Simulation summary

Al2BiSb (space group I-42d) (evaluated at temperature T = 300 K) was studied in r²SCAN+rVV10, where its median free path (heat carriers) equals 320 nm, its median speed (heat carriers) equals 2.0 km/s and its median lifetime (heat carriers) equals 150 ps.

Within r2SCAN, Sm(OH)2Cl (space group Pnma) (evaluated at temperature T = 300 K) is found to have a median free path (heat carriers) of 18 nm, a median speed (heat carriers) of 2.3 km/s and a median lifetime (heat carriers) of 7.8 ps.

Within r²SCAN+rVV10, aluminum antimonide (space group F-43m) (evaluated at temperature T = 600 K) is found to have a median free path (heat carriers) of 140 nm, a median speed (heat carriers) of 2.6 km/s and a median lifetime (heat carriers) of 44 ps.

CaZr2TeO8 (space group Cmmm) (evaluated at temperature T = 600 K) was studied in r2SCAN, where its median free path (heat carriers) equals 18 nm, its median speed (heat carriers) equals 3.8 km/s and its median lifetime (heat carriers) equals 4.4 ps.

Sr2PrSbO6 (space group P2_1/c) (evaluated at temperature T = 300 K) was studied in r2SCAN, where its median free path (heat carriers) equals 23 nm, its median speed (heat carriers) equals 2.9 km/s and its median lifetime (heat carriers) equals 6.0 ps.

Within r2SCAN, Cu3In3O8 (space group P21/c) (at 300 K) is found to have a median free path (heat carriers) of 74 nm, a median speed (heat carriers) of 2.8 km/s and a median lifetime (heat carriers) of 22 ps.

Within r2SCAN, CuSnF6 (space group P-1) (evaluated at temperature T = 300 K) is found to have a median free path (heat carriers) of 13 nm, a median speed (heat carriers) of 2.4 km/s and a median lifetime (heat carriers) of 4.8 ps.

Within r²SCAN+rVV10, SiAsS (space group P-1) (evaluated at temperature T = 600 K) is found to have a median free path (heat carriers) of 27 nm, a median speed (heat carriers) of 3.0 km/s and a median lifetime (heat carriers) of 8.3 ps.